Ag3Au4Zn2 (C2/m); DFT (r2SCAN); unit cell volume: 300.1 Å³; number of atoms in the cell: 18; volume per atom: 16.67 Å³
monoclinic K$_{3}$Tb(PO$_{4}$)$_{2}$ (P2$_{1}$/m); DFT (r2SCAN); unit cell volume (Z = 2): 388.4 Å³
FrRu2P2 (P4/nmm); DFT (r2SCAN); unit cell volume: 236.1 Å³; number of formula units Z: 2; volume per atom: 23.61 Å³
triclinic LiCrVO$_{4}$F (P-1); PBE+U; unit cell volume: 193.8 Å³; number of formula units Z: 2
trigonal Y$_{3}$Al$_{2}$BN$_{6}$ (P3m1); LAK; unit cell volume: 166.7 Å³; number of atoms in the cell: 12; volume per atom: 13.89 Å³
B2 nickel monoaluminide (Pm-3m); r²SCAN, at 300 K with vibrations; unit cell volume: 23.78 Å³; number of atoms in the cell: 2; volume per atom: 11.89 Å³
monoclinic Ge$_{4}$Sn (C2/m); GFN1-xTB (tight binding); unit cell volume: 513.4 Å³; number of formula units Z: 4
orthorhombic HfZrAl$_{6}$ (Cmcm); SevenNet-0 (machine-learned potential); unit cell volume (32 atoms): 554.6 Å³
tetragonal SrCu$_{2}$SiS$_{4}$ (I-4); DFT (r2SCAN); unit cell volume (Z = 2): 339.7 Å³
monoclinic Ga$_{4}$Al$_{2}$AsSb$_{5}$ (C2); MACE-MPA-0 (machine-learned potential); unit cell volume (24 atoms): 688.3 Å³; volume per atom: 28.68 Å³
rhombohedral Pt$_{4}$Bi$_{7}$Sb (R3); DFT (PBEsol); unit cell volume (hexagonal axes): 898.3 Å³; number of formula units Z: 3
LuCoIn5 (P4/mmm); MS1; unit cell volume: 148.8 Å³; number of formula units Z: 1
rhombohedral Zn$_{2}$InGa$_{3}$O$_{8}$ (R-3m); MACE-MPA-0 (machine-learned potential); unit cell volume (hexagonal axes, 42 atoms): 479.3 Å³
Li2Ag4InGa (P4/mmm); DFT (r2SCAN); unit cell volume: 133.5 Å³; number of formula units Z: 1
K2MgCl4 (I4/mmm); DFT (r2SCAN); unit cell volume: 380.2 Å³; number of formula units Z: 2
orthorhombic YF3 (Pnma); PET-MAD (a learned potential that was trained on r²SCAN), at its own relaxed structure and not DFT's; unit cell volume (Z = 4): 192.3 Å³; volume per atom: 12.02 Å³
rhombohedral Sn$_{7}$Si$_{9}$ (R3m); PET-OMAD-S (machine-learned potential); unit cell volume (hexagonal axes, 48 atoms): 1238 Å³
monoclinic RbCrTe$_{2}$ (C2/c); DFT (PBEsol) (remark: doubtful: it relaxed to a cell whose proportions differ from the given one's by over 8%); unit cell volume (16 atoms): 542.6 Å³
rhombohedral PbSnI$_{6}$ (R3); DFT-LDA; unit cell volume (hexagonal axes, Z = 3): 924.7 Å³
orthorhombic CsRb$_{3}$P$_{2}$Cl$_{10}$ (Pmm2); r²SCAN+D4; unit cell volume: 490.7 Å³; number of formula units Z: 1
orthorhombic TiNb$_{6}$In (Amm2); MACE-MPA-0 (machine-learned potential); unit cell volume (16 atoms): 295.3 Å³
hexagonal yttrium metaborate (P6$_{3}$/mmc); DFT (r2SCAN); unit cell volume (20 atoms): 314.4 Å³
Y3Sc2GaN6 (P3m1); DFT (r2SCAN); unit cell volume: 151.9 Å³; number of formula units Z: 1
Ba5Ca4 (I4/mmm); DFT (r2SCAN); unit cell volume (Z = 2): 1003 Å³; volume per atom: 55.71 Å³